r2SCAN run on Pd4MgLa [F-43m, cubic] finished: energy above hull = 86 meV/atom, cohesive energy = 4.37 eV/atom, states at Fermi level = 0.45 per eV per atom, unenhanced Sommerfeld coefficient = 6.30 mJ/(mol K²), density = 8.75 g/cm³
r2SCAN run on AlNi4V [C2/m, monoclinic] finished: energy above hull = 66 meV/atom, cohesive energy = 4.79 eV/atom, states at Fermi level = 0.71 per eV per atom, unenhanced Sommerfeld coefficient = 10.02 mJ/(mol K²), density = 7.73 g/cm³
r2SCAN run on PdNa2C2 [P-3m1, trigonal] finished: isochoric heat capacity (50 K) = 30.0 J/(mol K), isochoric heat capacity (100 K) = 61.5 J/(mol K), isochoric heat capacity (200 K) = 91.0 J/(mol K), isochoric heat capacity (298 K) = 103.0 J/(mol K), isochoric heat capacity (600 K) = 114.5 J/(mol K), isochoric heat capacity (1000 K) = 119.5 J/(mol K)
r2SCAN run on ZrSc8 [Fmm2, orthorhombic] finished: energy above hull = 69 meV/atom, cohesive energy = 4.15 eV/atom, states at Fermi level = 0.94 per eV per atom, unenhanced Sommerfeld coefficient = 19.98 mJ/(mol K²), density = 3.36 g/cm³
PBEsol run on RuMoHf2 [P4/mmm, tetragonal] finished: lowest optical phonon at the zone centre (negative if imaginary) = 107.5 cm⁻¹, mean linear thermal expansion coefficient at 300 K = 7.219 10⁻⁶/K, thermal expansion coefficient across the c axis at 300 K = 7.378 10⁻⁶/K, thermal expansion coefficient along the c axis at 300 K = 6.901 10⁻⁶/K, mean Grüneisen parameter at 300 K = 1.735, heat capacity at constant pressure at 300 K = 99.40 J/(mol K)
r2SCAN run on Pd12Cu6Te [R-3] finished: energy above hull = 38 meV/atom, cohesive energy = 4.04 eV/atom, states at Fermi level = 0.68 per eV per atom, unenhanced Sommerfeld coefficient = 30.6 mJ/(mol K²), density = 10.93 g/cm³, formation energy with spin-orbit coupling = -0.102 eV/atom
PET-MAD, harmonic, at constant volume, on a structure that the potential relaxed and DFT didn't run on Pt2Ir3P2 [R-3m, rhombohedral] finished: harmonic heat capacity at 298 K by a learned potential = 159.6 J/(mol K)
PBEsol+DMFT run on (001) Ta2TiGe6 surface [C222, orthorhombic], 6.7 Å film finished: electronic heat capacity coefficient γ = 13.176 mJ/(mol K²)
r2SCAN run on ScNiBaS3 [Cmcm, orthorhombic] finished: energy above hull = 25 meV/atom, cohesive energy = 5.10 eV/atom, states at Fermi level = 0.22 per eV per atom, unenhanced Sommerfeld coefficient = 3.18 mJ/(mol K²), density = 4.42 g/cm³
r2SCAN run on PdS2O7 [P21/c, monoclinic] finished: vibrational entropy (50 K) = 18 J/(mol K), vibrational entropy (100 K) = 55 J/(mol K), vibrational entropy (200 K) = 124 J/(mol K), vibrational entropy (298 K) = 181 J/(mol K), vibrational entropy (600 K) = 313 J/(mol K), vibrational entropy (1000 K) = 427 J/(mol K)
r2SCAN+rVV10 run on H9Si3N [P-1] finished: vibrational entropy (50 K) = 22 J/(mol K), vibrational entropy (100 K) = 56 J/(mol K), vibrational entropy (200 K) = 114 J/(mol K), vibrational entropy (298 K) = 162 J/(mol K), vibrational entropy (600 K) = 287 J/(mol K), vibrational entropy (1000 K) = 411 J/(mol K)
PBEsol+DMFT run on In3Co3Pd2 [P-62m, hexagonal] finished: electronic heat capacity coefficient γ = 245.12 mJ/(mol K²)